First-principles data

LuCu2O4 (I41/a) by BEEF-vdW (remark: other calculations of this phase find no net moment) => magnetic moment 0.93 μB per formula unit
Cu2RhSn (F-43m, No. 216) by r2SCAN => total magnetic moment 0.00 μB/formula unit
ZrMo3N4 (Pm-3m, No. 221) by PBEsol => magnetic moment per formula unit 0.00 μB
Sc2BiTe (Pbcm, No. 57) by r²SCAN+rVV10 => magnetic moment 0.00 μB per formula unit
V6Co16GeSi6 (Fm-3m) by PBE => magnetic moment per formula unit 0.00 μB
CoNi (Pmma, No. 51) by HSE06 => total magnetic moment per formula unit 2.66 μB
Na4Bi2HgO8 (P2/m, No. 10) by r2SCAN => net moment per formula unit 0.00 μB
CoNiCu (I4mm, No. 107) by PBE (remark: another spin order may be lower) => net magnetic moment 2.23 μB per formula unit